Formula  Space group  Functional  Isochoric heat capacity (50 K) [J/(mol K)]  Isochoric heat capacity (100 K) [J/(mol K)]  Isochoric heat capacity (200 K) [J/(mol K)]  Isochoric heat capacity (298 K) [J/(mol K)]  Isochoric heat capacity (600 K) [J/(mol K)]  Isochoric heat capacity (1000 K) [J/(mol K)]
hexagonal chromium tin oxide (CrSnO2)  P6_3/mmc  r2SCAN+U  14.8  33.6  64.0  79.6  94.0  97.6
orthorhombic SrTiSi2O7  Cmcm  r2SCAN  30  78  145  185  240  261